Calculated properties

Task: estimate the PBE result for Cd₂HgI₆ in Cc.
Answer: volume of the conventional unit cell 2431 Å³ and number of formula units Z 4

Task: estimate the r2SCAN+D3(BJ)-ATM result for CaCs₂STe in Ima2.
Answer: volume of the unit cell 869.7 Å³ and number of atoms in the cell 20

Q: What does HSEsol give for orthorhombic CaHfO3 in Pnma?
A: The volume of the unit cell is 248.6 Å³ and the number of formula units Z is 4.

Task: estimate the PBEsol result for cubic lead titanium oxide.
Answer: volume of the conventional unit cell 60.24 Å³ and number of atoms in the cell 5

Task: estimate the r2SCAN+rVV10 result for AsBi₂In₈P₃ in Pm.
Answer: unit-cell volume 346.0 Å³, number of formula units Z 1 and volume per atom 24.72 Å³

Q: What does PBE give for Pb₄S₃Te in Pm3̄m?
A: The volume of the conventional unit cell is 235.9 Å³ and the number of formula units Z is 1.

Q: What does HISS+SOC give for KCP in Cc?
A: The volume of the conventional unit cell (Z = 4) is 372.8 Å³ and the volume per atom is 31.07 Å³.

Task: estimate the r2SCAN+rVV10 result for Rb₂S₈SnU₃ in R3m.
Answer: conventional cell volume (hexagonal axes) 1354 Å³ and number of atoms in the cell 42

Q: What does r2SCAN+D3(BJ)-ATM give for CuKS in Pnma?
A: The unit cell volume (12 atoms) is 343.5 Å³.

Q: What does PBE give for BaO₆PbTi₂ in Pmm2 (remark: doubtful: it relaxed to a cell whose proportions differ from the given one's by over 8%)?
A: The volume of the conventional unit cell is 139.5 Å³, the number of atoms in the cell is 10 and the volume per atom is 13.95 Å³.

Q: What does optPBE-vdW give for C₄Ti₃V₃ in P3m1?
A: The cell volume V is 115.3 Å³, the number of atoms in the cell is 10 and the volume per atom is 11.53 Å³.

Q: What does r2SCAN+rVV10 give for beta-hafnium nitride iodide?
A: The cell volume V (hexagonal axes, 18 atoms) is 370.8 Å³ and the volume per atom is 20.60 Å³.

Q: What does LDA give for H₄IN phase III?
A: The cell volume V (12 atoms) is 147.0 Å³ and the volume per atom is 12.25 Å³.

Q: What does LDA give for indium(I) oxide in Pn3̄m?
A: The cell volume V is 121.7 Å³ and the number of atoms in the cell is 6.

Q: What does r2SCAN give for double perovskite Ca₂InO₆Ta?
A: The unit cell volume (Z = 2) is 249.4 Å³.

Q: What does r2SCAN give for Ca2SnBi in P4/mmm?
A: The unit cell volume (Z = 1) is 117.4 Å³.

Q: What does PBEsol give for SnTi₃ in Pm3̄m?
A: The conventional cell volume (Z = 1) is 69.55 Å³ and the volume per atom is 17.39 Å³.

Task: estimate the r2SCAN+rVV10 result for CsFTe₂U in P2₁/m.
Answer: volume of the conventional unit cell 365.1 Å³ and number of atoms in the cell 10

Task: estimate the r2SCAN result for MgPd4GaAl2 in R-3m.
Answer: volume of the unit cell (hexagonal axes) 349.9 Å³, number of formula units Z 3 and volume per atom 14.58 Å³

Q: What does PET-OMat-S (machine-learned potential) give for Co₂Ni₂PdPt in Imm2?
A: The unit cell volume is 150.0 Å³ and the number of atoms in the cell is 12.

Task: estimate the SevenNet-0 (machine-learned potential) result for BaGaMnPd in R3m.
Answer: volume of the unit cell (hexagonal axes, 12 atoms) 299.8 Å³

Q: What does LDA give for LaCOB in Cm?
A: The volume of the unit cell is 442.1 Å³ and the number of atoms in the cell is 36.

Q: What does PET-OMat-S (machine-learned potential) give for SbV₂ in I4/mmm?
A: The volume of the conventional unit cell is 95.70 Å³ and the number of atoms in the cell is 6.

Q: What does rVV10 give for Nb2Mo2S3Se5 in Cm?
A: The unit cell volume (24 atoms) is 501.0 Å³.

Q: What does PBEsol give for NZr₂ in P3̄m1?
A: The volume of the conventional unit cell is 47.87 Å³, the number of atoms in the cell is 3 and the volume per atom is 15.96 Å³.

Q: What does LDA give for GaInSeTe in P3m1?
A: The cell volume V is 225.5 Å³ and the number of atoms in the cell is 8.

Task: estimate the PET-MAD-S 1.6 (machine-learned potential) result for GaAl7P8 in Pm.
Answer: conventional cell volume (16 atoms) 329.0 Å³

Task: estimate the r2SCAN+rVV10 result for Al₃F₁₃In₂K₂ in P2/m.
Answer: cell volume (Z = 1) 300.0 Å³

Q: What does r2SCAN give for La₃O₂₄Ru₄Sr₅Ta₄ in P1?
A: The volume of the unit cell (Z = 1) is 509.6 Å³.

Q: What does LDA give for CuKNa₄O₂Se in P4/mmm?
A: The volume of the conventional unit cell (Z = 1) is 175.9 Å³.

Task: estimate the r2SCAN result for LaPd₂ in Fd3̄m.
Answer: unit cell volume 480.4 Å³, number of formula units Z 8 and volume per atom 20.01 Å³

Q: What does PET-OMat-S (machine-learned potential) give for In4GaP4As in I-4m2?
A: The unit cell volume is 517.2 Å³, the number of formula units Z is 2 and the volume per atom is 25.86 Å³.